1. CsSbO₃ (0001) surface in R3̄, atoms: as cut: DD-RSH-CAM, with the vacuum from r²SCAN+rVV10 surface ionisation energy by DD-RSH-CAM 6.03 eV, surface electron affinity by DD-RSH-CAM -0.03 eV